DFT results

Er3Rh3Ga8 (Immm) by r²SCAN → energy above hull 39 meV/atom, states at Fermi level 0.51 per eV per atom, unenhanced Sommerfeld coefficient 16.7 mJ/(mol K²), density 9.27 g/cm³
orthorhombic Pt5 Y3 (Cmcm) by r²SCAN → energy above hull 9 meV/atom, cohesive energy 6.34 eV/atom, states at Fermi level 0.35 per eV per atom, unenhanced Sommerfeld coefficient 6.56 mJ/(mol K²), density 13.1 g/cm³, formation energy with spin-orbit coupling -1.194 eV/atom
NbCoNiPt (Pmmm) by r²SCAN → energy above hull 82 meV/atom, cohesive energy 5.70 eV/atom, states at Fermi level 0.31 per eV per atom, unenhanced Sommerfeld coefficient 2.88 mJ/(mol K²), density 12.67 g/cm³, formation energy with spin-orbit coupling -0.332 eV/atom
Y3HfFe8 (R3m) by r²SCAN → energy above hull 55 meV/atom, cohesive energy 4.69 eV/atom, states at Fermi level 0.62 per eV per atom, unenhanced Sommerfeld coefficient 17.4 mJ/(mol K²), density 7.71 g/cm³, formation energy with spin-orbit coupling -0.021 eV/atom
NiSnSe (Pca21) by r²SCAN → energy above hull 15 meV/atom, cohesive energy 3.83 eV/atom, states at Fermi level 0.12 per eV per atom, unenhanced Sommerfeld coefficient 0.87 mJ/(mol K²), density 7.65 g/cm³, formation energy with spin-orbit coupling -0.346 eV/atom
monoclinic C4 Ta1 V5 (C2/m) by r²SCAN → energy above hull 111 meV/atom, cohesive energy 6.71 eV/atom, states at Fermi level 0.51 per eV per atom, unenhanced Sommerfeld coefficient 12.1 mJ/(mol K²), density 7.43 g/cm³, formation energy with spin-orbit coupling -0.529 eV/atom
cubic Ir2 Si1 (Fm3̄m) by r²SCAN → energy above hull 31 meV/atom, cohesive energy 6.84 eV/atom, states at Fermi level 0.78 per eV per atom, unenhanced Sommerfeld coefficient 5.55 mJ/(mol K²), density 15.52 g/cm³, formation energy with spin-orbit coupling -0.514 eV/atom; vs measured: Ir2 Si1 (Pnma): density = 17.066 g/cm³ (X-ray)
hexagonal N2 Sn1 Y3 (P6₃/mmc) by r²SCAN → energy above hull 51 meV/atom, cohesive energy 5.74 eV/atom, states at Fermi level 0.20 per eV per atom, unenhanced Sommerfeld coefficient 2.76 mJ/(mol K²), density 6.13 g/cm³, formation energy with spin-orbit coupling -1.540 eV/atom